Q: What does rev-vdW-DF2 give for GaAs (P63/mmc)?
A: The unit-cell volume (Z = 2) is 108.4 Å³ and the volume per atom is 27.11 Å³.

Q: What does optPBE-vdW give for ZrTi2SnSe8 (P2/m)?
A: The conventional cell volume is 303.2 Å³, the number of atoms in the cell is 12 and the volume per atom is 25.26 Å³.

Q: What does vdW-DF3-opt2 give for orthorhombic ZrPCl (Pmmn)?
A: The cell volume V is 139.9 Å³ and the number of atoms in the cell is 6.

Task: estimate the r²SCAN result for monoclinic Na5Ir2(HF2)F10 (C2).
Answer: cell volume 521.6 Å³, number of formula units Z 2 and volume per atom 13.04 Å³